Th2Cu in #140
functional: DFT (PBEsol)
unit-cell volume: 292.5 Å³
number of atoms in the cell: 12
volume per atom: 24.37 Å³

nitinol in #129
functional: DFT-LDA
unit-cell volume (4 atoms): 50.72 Å³